First-principles data

DFT-r2SCAN gives NaSnClF2 in P21/m a mean electron effective mass of 0.86 electron masses.
r2SCAN+rVV10 predicts that La6Ge3SeS2 in C2/m has a nearest neighbours (La–Ge) of 3.02 Å, a nearest neighbours (La–S) of 3.06 Å and a nearest neighbours (La–Se) of 3.10 Å.
DFT-r2SCAN predicts that MoCrRuPt in Pmmm has a quadrupole coupling size (Cr) of 2.89 MHz, a highest NQR line (Cr) of 1.51 MHz, a field gradient's asymmetry (Ru) of 0.99, a quadrupole coupling size (Ru) of 34.8 MHz and a highest NQR line (Ru) of 9.23 MHz.
DFT-r2SCAN gives Ca2AgGa in Fm-3m an electrons per atom (filled shells, Ag 4d) of 9.9, a band centre from the Fermi level (filled shells, Ag 4d) of -4.79 eV, an electrons per atom (filled shells, Ga 4s) of 1.6, a band centre from the Fermi level (filled shells, Ga 4s) of -5.77 eV, an electrons per atom (filled shells, Ga 4p) of 3.3 and a band centre from the Fermi level (filled shells, Ga 4p) of -1.15 eV.